Simulation summary

- CrCo5 [Cm], (010) surface, 6.2 Å film: PBEsol (remark: doubtful: the cells may be in different spin or electronic states, so their differences needn't come from the stated change) spin polarization near the Fermi level -28.33 %, maximum atom-resolved spin moment 1.766 Bohr magnetons
- monoclinic BaAg2IrF8 [P2/m, #10]: LDA (remark: doubtful: the smearing may have much effect on the result) spin polarization near the Fermi level -5.81 %, maximum atom-resolved spin moment 0.147 Bohr magnetons
- hexagonal Pd2Co3In3 [P-62m, #189], lattice fixed to that of Pd2Au3In3: PBEsol spin polarization near the Fermi level -71.63 %, maximum atom-resolved spin moment 1.770 Bohr magnetons
- cubic CoPt7 [Fm-3m, #225], (001) plane strained biaxially by +2%, remaining dimensions unchanged: PBEsol spin polarization near the Fermi level -34.72 %, maximum atom-resolved spin moment 2.116 Bohr magnetons, magnetocrystalline anisotropy energy E_MCA (positive favors an easy axis) -0.023 meV/atom, K_MCA (> 0 for an easy axis) -0.238 MJ/m³, mL (most magnetic element) 0.042 Bohr magnetons, elastic strain energy 20.59 meV/atom